In the lab, Lu2O3 (Ia-3) shows a formation enthalpy of -452.8 kcal/mol, or -3.927 eV/atom (298 K, combustion calorimetry). revPBE predicts that cubic Lu$_2$O$_3$ has an energy of formation of -3.36 eV per atom.